With r2SCAN+D3(BJ), we obtain for C10H6Cl2CuI4N2 in P-1 a unit cell volume of 441.7 Å³, a number of formula units Z of 1 and a volume per atom of 17.67 Å³.
Calculations on orthorhombic RhIrSr2N2 in Pmmm with DFT-PBEsol yield a volume of the unit cell of 108.1 Å³, a number of formula units Z of 1 and a volume per atom of 18.01 Å³.
With r2SCAN+D3(BJ), we obtain for monoclinic TiHf2S6 in C2/m a conventional cell volume of 380.6 Å³, a number of atoms in the cell of 18 and a volume per atom of 21.15 Å³.
Calculations on rhombohedral AuKF6 in R-3m with DFT (LDA) yield a unit-cell volume (hexagonal axes, 24 atoms) of 320.7 Å³ and a volume per atom of 13.36 Å³.
Calculations on orthorhombic Nb2CaBaO6 in Pmm2 with DFT-PBEsol yield a unit cell volume (10 atoms) of 131.3 Å³.
With DFT (r2SCAN), we obtain for rhombohedral FeW3 in R-3m a cell volume V (hexagonal axes, Z = 3) of 178.7 Å³.
With DFT (LDA), we obtain for hexagonal InBa3N3 in P63/m a unit cell volume (14 atoms) of 318.7 Å³.
Calculations on orthorhombic Hg2CdTe3 in F222 with PET-OMAD-S (machine-learned potential) yield a volume of the conventional unit cell of 638.3 Å³, a number of formula units Z of 4 and a volume per atom of 26.59 Å³.